DFT results

| Compound | Symmetry | Method | Result |
|---|---|---|---|
| TiNb2N | P4/nmm | HSE06 | unit cell volume 111.6 Å³; number of formula units Z 2 |
| BN | P-6m2 | rev-vdW-DF2 | unit cell volume (Z = 2) 35.35 Å³ |
| AgTaS3 | R3c | r2SCAN | unit cell volume (hexagonal axes, 30 atoms) 612.4 Å³ |
| RbBiHf2O6 | Pmc21 | r2SCAN | unit cell volume 288.8 Å³; number of atoms in the cell 20 |